* CrAlSe3 (Cmc21), sheet, 2 layers: rVV10 energy of cleavage 0.4 J m-2
* Mg2Ga2S2Se3 (P-3m1), sheet, 1 layer: PET-OMat-S+D3(BJ) (machine-learned potential) energy of cleavage 0.3 J m-2
* V2Sn3Se10 (C2/m), sheet, 2 layers: rVV10 energy of cleavage 0.4 J m-2
* monoclinic MnIrCl6 (C2), freestanding sheet, 2 layers: r2SCAN+rVV10 energy of cleavage 0.2 J m-2
* rhombohedral MnNiSTe (R3m), freestanding sheet, 2 layers: rVV10 energy of cleavage 0.5 J m-2
* orthorhombic GaSBr (Pmn2_1), freestanding sheet, 1 layer: rVV10 energy of cleavage 0.3 J m-2
* monoclinic MgAu2F8 (C2/m), freestanding sheet, 1 layer: PET-MAD-S 1.6+D3(BJ) (machine-learned potential) energy of cleavage 0.4 J m-2
* rhombohedral LuH2Br (R-3m), freestanding sheet, 1 layer: HSE06+D3 energy of cleavage 0.2 J m-2
* ZrPt2S2Se4 (Cm), sheet, 4 layers: rVV10 energy of cleavage 0.5 J m-2